## WO2 (space group Fm-3m)
r2SCAN results
volume of the conventional unit cell: 117.9 Å³
number of atoms in the cell: 12

## Ba₂AgPd₃Zn₄ (space group C222, #21)
r2SCAN results
unit cell volume: 429.6 Å³
number of atoms in the cell: 20

## NaLiPdO₂ (space group Imm2, #44)
r2SCAN+rVV10 results
unit-cell volume: 120.2 Å³
number of formula units Z: 2

## Mg2NiAg (space group Fm-3m)
HSE06 results
conventional cell volume: 257.7 Å³
number of atoms in the cell: 16

## TlBeCl3 (space group Pnma)
r2SCAN results
cell volume (Z = 4): 508.6 Å³
volume per atom: 25.43 Å³

## PbGeF₆ (space group R3̄, #148)
HSE06 results
conventional cell volume (hexagonal axes, 24 atoms): 416.4 Å³

## CoNi₂Zn (space group P4/mmm, #123)
LDA results
cell volume V: 42.23 Å³
number of atoms in the cell: 4

## La₄PS₃ (space group I4/mmm, #139)
PBEsol results
volume of the conventional unit cell: 400.4 Å³
number of formula units Z: 2

## Ba₃SrU₂O₉ (space group C2, #5)
r2SCAN+U results
volume of the unit cell: 519.6 Å³
number of formula units Z: 2

## cubic BaSnO3 (space group Pm-3m)
r2SCAN0 results
volume of the unit cell: 68.95 Å³
number of formula units Z: 1

## LaYTi2O6 (space group P4/mmm)
PBEsol results
unit cell volume (10 atoms): 116.2 Å³

## PdCl₃ (space group C2/m, #12)
r2SCAN+rVV10 results
volume of the conventional unit cell: 345.1 Å³
number of formula units Z: 4